Bi2 Ir1 Ti4 (I4/mcm, tetragonal) | r2SCAN | Ti 3d orbital occupancy per atom: 2.9 | occupied Ti 3d band center relative to the Fermi level: -1.78 eV | Ir 5d orbital occupancy per atom: 7.8 | occupied Ir 5d band center relative to the Fermi level: -3.90 eV | Bi 6s orbital occupancy per atom: 1.7 | occupied Bi 6s band center relative to the Fermi level: -11.43 eV
3C-SiC, P-vacancy pair (P(Si)–V(Si)) | HSE06 (remark: P_Si–v_Si can rearrange into a lower defect; v_Si can rearrange into a lower defect) | binding energy of the complex (Fermi energy at mid-gap, energy released on pairing): 0.32 eV | binding energy of the complex (Fermi energy at the conduction band edge, energy released on pairing): 0.90 eV | binding energy of the complex (neutral defects, energy released on pairing): 1.43 eV
In2 N7 Sc2 Y3 (R3m, rhombohedral) | r2SCAN (remark: without LO-TO splitting) | maximum zone-center phonon frequency (no LO-TO splitting): 611 cm⁻¹
Ba1 Hg1 Se2 (Pmc2_1, orthorhombic) | r2SCAN+rVV10 and r2SCAN (remark: signs depend on the cell's orientation) | piezoelectric strain coefficient d15: 23.6 pC/N | piezoelectric strain coefficient d24: 2.0 pC/N | piezoelectric strain coefficient d31: 5.2 pC/N | piezoelectric strain coefficient d32: -4.8 pC/N | piezoelectric strain coefficient d33: 4.0 pC/N
As1 Rb1 Se2 (C2/c, monoclinic) | r2SCAN+rVV10 shifted to the HSE06 gap | theoretical onset energy in excess of the band gap Eg: 0.13 eV | threshold energy for direct absorption of 10 per micrometer: 2.72 eV | linear absorption coefficient (direct transitions, 589 nm): 0.00 per μm | photovoltaic efficiency limit of a 0.5 μm film from direct optical transitions: 11.6 %
Rh6 V1 W1 (P4/mmm, tetragonal) | r2SCAN | formation enthalpy: -0.3 eV atom⁻¹
Mo1 Te4 V1 (P-3m1, trigonal), biaxial ε∥ = -2%, (0001) plane | SCAN+rVV10 | net magnetic moment μ: 0.2 μB/atom
Au2NbAl (P4/mmm) | r2SCAN | imaginary part of the dielectric constant due to interband transitions at 0.5 eV: 43 | imaginary part of the dielectric constant due to interband transitions at 0.75 eV: 34 | imaginary part of the dielectric constant due to interband transitions at 1 eV: 17 | imaginary part of the dielectric constant due to interband transitions at 1.25 eV: 12 | imaginary part of the dielectric constant due to interband transitions at 1.5 eV: 13 | imaginary part of the dielectric constant due to interband transitions at 2 eV: 17
Au3 Rb1 Se2 (P-3m1, trigonal) | HSE06 | ε∞: 6.08 | refractive index: 2.47 | linear birefringence: 0.298 | R (below Eg): 0.179 | high-frequency polarizability α∞: 25.1 Å³ per formula unit
Bi4 Mg1 Te7 (P-3m1, trigonal) | r2SCAN+rVV10 | hole effective mass in the ab plane: 0.29 m_e | hole effective mass along the c axis: 0.75 m_e
As4 Ca1 Y2 Zr1 (P2/m, monoclinic) | r2SCAN | real part of the dielectric function at 633 nm: 8.7 | dielectric loss factor ε″ at 633 nm wavelength: 12
Ac2 Co1 O6 Rh1 (P2_1/c, monoclinic) | r2SCAN+U | formation enthalpy: -2.5 eV atom⁻¹
Ca2 O6 W1 Y1 (P2_1/c, monoclinic) | r2SCAN+U | Curie–Weiss temperature: 7.4 K
Be4As2Te (P42/nmc) | r2SCAN | net magnetic moment μ: 0.0 μB/atom
Au1 Bi1 O5 S1 (P2_1/c, monoclinic) | r2SCAN+rVV10 | formation enthalpy: -1.1 eV atom⁻¹
Li2 S1 (11-20) surface (P6_3/mmc, hexagonal), slab thickness = 5.8 Å | r2SCAN | surface ionization potential: 5.2 eV
Li1 Na3 O5 W1 (P-1, triclinic) | r2SCAN | conduction-band Fröhlich electron–phonon coupling constant: 8.11 | mean longitudinal optical phonon energy: 69 meV
CrGe (P213), (110) surface, ending in Ge over CrGe | r2SCAN | displacement of surface germanium atoms away from the middle of the slab: 0.09 Å
Ni1 Sc2 (Pnma, orthorhombic) | r2SCAN | imaginary part of the dielectric constant due to interband transitions at 3 eV: 13 | imaginary part of the dielectric constant due to interband transitions at 5 eV: 6.2
Cl1 I2 U1 (Cmcm, orthorhombic) | r2SCAN+rVV10 shifted to the HSE06 gap | real part of the refractive index for E ∥ a at 589 nm: 1.55 | n (E ∥ b, λ = 589 nm): 2.11 | refractive index at 589 nm for light polarized along c: 2.41
Co1 Se2 Ta1 (P2_1/c, monoclinic) | r2SCAN+rVV10 | dNN(Co–Se): 2.38 Å | dNN(Ta–Se): 2.60 Å
double perovskite Cs2NaFeCl6 (Fm-3m, cubic) | r2SCAN+U+rVV10 | specific heat at constant volume at 298 K: 0.427 J/g·K
B2 Mg1 O6 Si1 (R-3, rhombohedral) | r2SCAN (remark: without LO-TO splitting) | maximum zone-center phonon frequency (no LO-TO splitting): 1266 cm⁻¹
F1 H3 K2 Mg1 (Immm, orthorhombic) | PBEsol | frequency of the lowest Γ-point optical mode (negative values denote imaginary frequencies): 109.1 cm⁻¹ | average high-frequency dielectric constant: 2.864 | zero-frequency electronic refractive index (directional average): 1.692